DFT results

Compound; Space group; Case; Functional; Result
PbSeSnTe; P4/nmm; biaxially strained by +0.75% in the (001) plane; rev-vdW-DF2; strain component in the direction normal to (001) -0.070 %
(20-1) Ag₂CuF₇Fe surface; C2/c; top layer half a plane of F, then F and F, from the bulk band edges; HSE06; surface electron affinity (EA) 4.37 eV
pyrite-type MgTe2; Pa-3; As on Te's site; r²SCAN+rVV10 with HSE06 band edges; "(0/−1) level relative to the valence band maximum 0.05 eV; (0/−1) level's depth below the conduction band minimum 1.77 eV"
Zr3O3N2; Cm; F on O's site, site 2a at 0.9 0 0.55; HSE06; "(+1/0) level relative to the valence band maximum 3.84 eV; (+1/0) level's depth below the conduction band minimum 0.04 eV"
Ca₂Ga₂O₅; Ima2; -; r2SCAN; "calculated density 4.58 g/cc; E_compound − E_competing phases 9 meV atom⁻¹; crystal binding energy relative to isolated atoms 5.30 eV per atom"
Cl₆Ga₂Hf; P-31m; -; r²SCAN+rVV10; conduction-band effective mass 5.50 mₑ
Ca₃VN₃ (001)/ZnSe (110) junction; -; -; r²SCAN+rVV10 with HSE06 band edges; "valence band step from the substrate to the film 0.780 eV; conduction band step from the substrate to the film 0.346 eV"
Ba3MgZn2; P4/mmm; -; r2SCAN; ρλ figure of merit along the worst transport axis 20.1 ×10⁻¹⁶ Ω m²